Computed values

formula & symmetry & theory & M$_{tot}$ [μB per formula unit] \\
\hline
Na$_{3}$CdF$_{6}$ (sodium cadmium fluoride) & R-3, No. 148 & DFT-r2SCAN & 1.0 \\
CaMg2Ni9 & R-3m & DFT-r2SCAN & 3.85 \\